VZnAl2 [#119] by DFT-r2SCAN -> magnetic moment 1.01 μB/formula unit